Simulation summary

Task: estimate the r2SCAN+rVV10 with HSE06 band edges result for zirconium trisulfide (P2₁/m, No. 11).
Answer: p type limit above valence band -0.32 eV and n type limit below conduction band -0.71 eV